crystal	space group	functional	result
monoclinic LiH3SO	No. 12	r2SCAN+D3(BJ)	volume of the unit cell (24 atoms) 263.3 Å³
monoclinic Ag2ZnGeS3Te	No. 8	WC	unit cell volume 363.6 Å³; number of atoms in the cell 16
Zr2TcAu	P4/mmm	r²SCAN	unit cell volume (4 atoms) 75.12 Å³; volume per atom 18.78 Å³
InGaSe2	Imm2	rev-vdW-DF2	cell volume V 876.2 Å³; number of atoms in the cell 32; volume per atom 27.38 Å³
Al2B	P-3m1	HSE06+D3(BJ)	unit cell volume (Z = 1) 40.41 Å³
tetragonal Ba2AgGa7	No. 115	r²SCAN	cell volume V 225.8 Å³; number of atoms in the cell 10
orthorhombic NiGe	-	DFT-LDA	unit cell volume 102.3 Å³; number of formula units Z 4; volume per atom 12.78 Å³
monoclinic LiLa2S3	No. 12	r²SCAN	unit-cell volume 580.3 Å³; number of atoms in the cell 24
monoclinic ordered RbIn0.5Al0.5Sn2	No. 4	r²SCAN	unit cell volume (16 atoms) 513.6 Å³
monoclinic HfNbSi2O8	No. 3	GGA-PBE	volume of the conventional unit cell 133.0 Å³; number of formula units Z 1
Zr2TiCo2Si3	Cmc21	r²SCAN	cell volume 472.9 Å³; number of formula units Z 4
hexagonal YSeH	No. 187	GGA-PBEsol	cell volume V 47.81 Å³; number of formula units Z 1; volume per atom 15.94 Å³
monoclinic Ag4SeF2	No. 11	GGA-PBEsol	unit cell volume 236.9 Å³; number of atoms in the cell 14
tetragonal Fe2PdAlC	No. 123	PET-OMat-S (machine-learned potential)	unit cell volume 58.84 Å³; number of atoms in the cell 5
tetragonal RbCsMgBr2Cl2	No. 107	r²SCAN	unit cell volume 453.1 Å³; number of formula units Z 2
monoclinic ordered In0.1Ga0.1Al0.8As	No. 8	GGA-PBE	cell volume 964.2 Å³; number of atoms in the cell 40; volume per atom 24.11 Å³